LaNi3Ga2 (space group P6/mmm)
functional: r²SCAN
hull distance: 13 meV/atom
cohesive energy: 4.43 eV/atom
density of states at the Fermi level: 0.54 per eV per atom
bare Sommerfeld coefficient: 7.68 mJ/(mol K²)
D_calc: 8.08 g/cm^3

Ba2SrPt4Sb3 (space group P-4m2)
functional: r²SCAN+rVV10
hull distance: 101 meV/atom
cohesive energy: 4.83 eV/atom
density of states at the Fermi level: 0.42 per eV per atom
bare Sommerfeld coefficient: 9.9 mJ/(mol K²)
D_calc: 9.97 g/cm^3
ΔE_f with SOC: -0.865 eV/atom

SrCu7Zn5 (space group Imm2)
functional: r²SCAN
hull distance: 71 meV/atom
cohesive energy: 2.87 eV/atom
density of states at the Fermi level: 0.31 per eV per atom
bare Sommerfeld coefficient: 9.6 mJ/(mol K²)
D_calc: 7.61 g/cm^3

Ta2Ga5 (space group P4/mbm)
functional: r²SCAN
hull distance: 11 meV/atom
cohesive energy: 4.53 eV/atom
density of states at the Fermi level: 0.33 per eV per atom
bare Sommerfeld coefficient: 5.46 mJ/(mol K²)
D_calc: 9.96 g/cm^3
ΔE_f with SOC: -0.226 eV/atom

A15 Nb3Sn
functional: PBEsol+DMFT
Sommerfeld coefficient γ: 21.684 mJ/(mol K²)
experiment: Sommerfeld coefficient = 54 mJ/(mol K²) (sintered powder, in 52 kG field, extrapolated to 0 K)

Nb25S48 (space group Cm)
functional: r²SCAN
hull distance: 0.0 meV/atom
cohesive energy: 5.38 eV/atom
density of states at the Fermi level: 0.29 per eV per atom
bare Sommerfeld coefficient: 50.4 mJ/(mol K²)
D_calc: 4.38 g/cm^3

NbCrN (space group P4/nmm), biaxially strained by +1.6% in the (100) plane
functional: PBEsol+DMFT
Sommerfeld coefficient γ: 3.078 mJ/(mol K²)

Sr2NbN3 (space group C2/c)
functional: r²SCAN
constant-volume heat capacity (Cv, 50 K): 28.8 J/(mol K)
constant-volume heat capacity (Cv, 100 K): 66.0 J/(mol K)
constant-volume heat capacity (Cv, 200 K): 103.8 J/(mol K)
constant-volume heat capacity (Cv, 298 K): 121.2 J/(mol K)
constant-volume heat capacity (Cv, 600 K): 140.4 J/(mol K)
constant-volume heat capacity (Cv, 1000 K): 145.8 J/(mol K)

Ba2CoPdO6 (space group C2/m)
functional: r²SCAN+U
hull distance: 50 meV/atom
density of states at the Fermi level: 0.42 per eV per atom
bare Sommerfeld coefficient: 9.9 mJ/(mol K²)
D_calc: 6.61 g/cm^3

YSc2Sb (space group Cmcm)
functional: r²SCAN+rVV10
hull distance: 16 meV/atom
cohesive energy: 4.65 eV/atom
density of states at the Fermi level: 0.56 per eV per atom
bare Sommerfeld coefficient: 5.32 mJ/(mol K²)
D_calc: 4.92 g/cm^3
ΔE_f with SOC: -0.756 eV/atom

Ca5In2Sn (space group I4/mcm)
functional: r²SCAN
hull distance: 55 meV/atom
cohesive energy: 2.86 eV/atom
density of states at the Fermi level: 0.64 per eV per atom
bare Sommerfeld coefficient: 12.08 mJ/(mol K²)
D_calc: 3.51 g/cm^3
ΔE_f with SOC: -0.558 eV/atom

Sr4BiPO (space group I4mm)
functional: r²SCAN+rVV10
constant-volume heat capacity (Cv, 50 K): 73.5 J/(mol K)
constant-volume heat capacity (Cv, 100 K): 122.5 J/(mol K)
constant-volume heat capacity (Cv, 200 K): 155.4 J/(mol K)
constant-volume heat capacity (Cv, 298 K): 165.2 J/(mol K)
constant-volume heat capacity (Cv, 600 K): 172.2 J/(mol K)
constant-volume heat capacity (Cv, 1000 K): 173.6 J/(mol K)

TaPdP2 (space group Pnma)
functional: r²SCAN
hull distance: 51 meV/atom
cohesive energy: 5.42 eV/atom
density of states at the Fermi level: 0.26 per eV per atom
bare Sommerfeld coefficient: 2.48 mJ/(mol K²)
D_calc: 9.69 g/cm^3
ΔE_f with SOC: -0.708 eV/atom

Ni4BP (space group C2/c)
functional: r²SCAN
hull distance: 72 meV/atom
cohesive energy: 5.05 eV/atom
density of states at the Fermi level: 0.49 per eV per atom
bare Sommerfeld coefficient: 6.96 mJ/(mol K²)
D_calc: 7.80 g/cm^3

Ti3Pb (space group Cmcm)
functional: PBEsol+DMFT
Sommerfeld coefficient γ: 11.476 mJ/(mol K²)

Y2Mn2GeSiC (space group Cm)
functional: r²SCAN
hull distance: 2 meV/atom
cohesive energy: 5.06 eV/atom
density of states at the Fermi level: 0.44 per eV per atom
bare Sommerfeld coefficient: 7.21 mJ/(mol K²)
D_calc: 5.64 g/cm^3

non-crystalline Zr0.45Ti0.27Ta0.21Lu0.07Ox
functional: r²SCAN+rVV10
remark: a learned potential made the glass
S_vib(300 K): 2.26 k_B per atom
zero-point vibrational energy: 70.5 meV/atom

V2In (space group I4/mmm)
functional: PBEsol+DMFT
Sommerfeld coefficient γ: 6.894 mJ/(mol K²)

Na5Np3O12 (space group P-62m)
functional: r²SCAN
hull distance: 33 meV/atom
cohesive energy: 5.25 eV/atom
density of states at the Fermi level: 0.73 per eV per atom
bare Sommerfeld coefficient: 34.2 mJ/(mol K²)
D_calc: 6.16 g/cm^3
ΔE_f with SOC: -2.664 eV/atom

Hf3CoGa3Ge2 (space group P-62m)
functional: r²SCAN
hull distance: 91 meV/atom
cohesive energy: 4.91 eV/atom
density of states at the Fermi level: 0.39 per eV per atom
bare Sommerfeld coefficient: 8.37 mJ/(mol K²)
D_calc: 10.61 g/cm^3
ΔE_f with SOC: -0.462 eV/atom

K2(H6TeO6)(SeO4) (space group C2/c)
functional: r²SCAN
constant-volume heat capacity (Cv, 50 K): 78 J/(mol K)
constant-volume heat capacity (Cv, 100 K): 146 J/(mol K)
constant-volume heat capacity (Cv, 200 K): 236 J/(mol K)
constant-volume heat capacity (Cv, 298 K): 296 J/(mol K)
constant-volume heat capacity (Cv, 600 K): 390 J/(mol K)
constant-volume heat capacity (Cv, 1000 K): 434 J/(mol K)

Sc2InS4 (space group Fd-3m)
functional: r²SCAN, quasi-harmonic to first order, at constant pressure, with the electrons' part, if any
C_P (r²SCAN, T = 300 K): 165.9 J/(mol K)

WNbS2Se2 (space group P-6m2)
functional: PBEsol+DMFT
Sommerfeld coefficient γ: 8.184 mJ/(mol K²)

MoCrGaC (space group P-3m1)
functional: PBEsol+DMFT
Sommerfeld coefficient γ: 9.436 mJ/(mol K²)

HfIrGe (space group P-62m)
functional: r²SCAN
hull distance: 15 meV/atom
cohesive energy: 6.67 eV/atom
density of states at the Fermi level: 0.13 per eV per atom
bare Sommerfeld coefficient: 0.96 mJ/(mol K²)
D_calc: 14.46 g/cm^3
ΔE_f with SOC: -0.883 eV/atom

Sr2Pd4InGa3 (space group P-4m2)
functional: r²SCAN
hull distance: 38 meV/atom
cohesive energy: 3.83 eV/atom
density of states at the Fermi level: 0.50 per eV per atom
bare Sommerfeld coefficient: 11.7 mJ/(mol K²)
D_calc: 7.40 g/cm^3

NbRhAl2 (space group P4/mmm)
functional: PET-OMAD-S (machine-learned potential)
softest optical mode frequency at q = 0 (negative if unstable): 139.2 1/cm
mean linear thermal expansivity at 300 K: 9.135 10⁻⁶/K
macroscopic Grüneisen parameter at 300 K: 1.769
isobaric heat capacity C_p at T = 300 K: 90.84 J/(mol K)
third-law entropy at 298.15 K: 104.44 J/(mol K)

wurtzite InN (space group P63mc)
functional: PBEsol
mean linear thermal expansivity at 300 K: 3.652 10⁻⁶/K
macroscopic Grüneisen parameter at 300 K: 0.705
isobaric heat capacity C_p at T = 300 K: 39.32 J/(mol K)
third-law entropy at 298.15 K: 46.02 J/(mol K)
experiment: linear thermal expansion coefficient = 3.8 10⁻⁶/K (wurtzite, 298 K), heat capacity = 41.8 J/(mol K) (wurtzite, 300 K), standard entropy = 43.5 J/(mol K) (hexagonal, 298 K)

GaTi4Te8 (space group F-43m)
functional: r²SCAN+rVV10
hull distance: 13 meV/atom
cohesive energy: 4.06 eV/atom
density of states at the Fermi level: 0.14 per eV per atom
bare Sommerfeld coefficient: 4.3 mJ/(mol K²)
D_calc: 5.99 g/cm^3
ΔE_f with SOC: -0.765 eV/atom

Zr4RhBi2 (space group I4/mcm)
functional: r²SCAN
hull distance: 29 meV/atom
cohesive energy: 5.24 eV/atom
density of states at the Fermi level: 0.43 per eV per atom
bare Sommerfeld coefficient: 7.21 mJ/(mol K²)
D_calc: 8.78 g/cm^3
ΔE_f with SOC: -0.534 eV/atom

Zn2VO4 (space group Imma)
functional: harmonic phonons (r²SCAN, with PBEsol+U's Born charges)
upper bound over lower bound of the lowest forbidden phonon frequency range (DFT-r2SCAN, 1 if there is none): 1.01
E_ZPE (r2SCAN): 63.5 meV/atom
DFT (r2SCAN) vibrational entropy at T = 298 K: 137.9 J/(mol K)
constant-volume heat capacity at 298 K (r2SCAN, harmonic approximation): 136.5 J/(mol K)

Sr3Ru2O7 (space group Ccce)
functional: r²SCAN
hull distance: 0.0 meV/atom
cohesive energy: 5.39 eV/atom
density of states at the Fermi level: 0.24 per eV per atom
bare Sommerfeld coefficient: 6.8 mJ/(mol K²)
D_calc: 6.09 g/cm^3
experiment: Sommerfeld coefficient = 220 mJ/(mol K²) (zero field, specific heat)